Calculated properties

[HSE06 + SOC] WSiO5 in C2/c, #15, holes: (PF/τ)_max (300 K) = 17 ×10¹⁰ W/(m K² s), (PF/τ)_max (600 K) = 30 ×10¹⁰ W/(m K² s), (PF/τ)_max (900 K) = 35 ×10¹⁰ W/(m K² s)